First-principles data

DFT (PBE) gives TiN an electronic DOS in a window of about ±0.2 eV centered on the Fermi energy of 0.423 states/eV per atom and a mean Fermi velocity ⟨v_F⟩ of 7.045 10⁵ m/s.